Calculations on F-43m CdTe(100) on R-3m AgScO2(01-12) with r2SCAN+rVV10 yield an ideal work of separation (W_sep) of 0.640 J/m², a shortest film–substrate distance of 2.26 Å and an interfacial dipole energy of 0.629 eV. Calculations on F on S's site in Ta2Ni3S8 [Pbam] (site 4h at 0.08 0.36 0.5, in the growth that favours it most) with r2SCAN with HSE06 band edges (remark: further charges may be stable) yield an energy of formation for net charge +1 with the electron chemical potential at the VBM of 0.57 eV and an energy of formation for net charge -1 with the electron chemical potential at the VBM of 2.54 eV. Calculations on B20 RuSi with PET-MAD-S 1.6 (machine-learned potential) yield a min. optical phonon freq. at Γ (imag. as negative) of 135.3 1/cm. Calculations on a-Si0.59Mg0.27B0.14O0.601N0.706 with r2SCAN+rVV10 (remark: a learned potential made the glass) yield a mean Z*_B of 2.00 e, a mean Z*_Mg of 2.08 e, a mean Z*_N of -2.21 e, a mean Z*_O of -1.89 e and a mean Z*_Si of 3.14 e.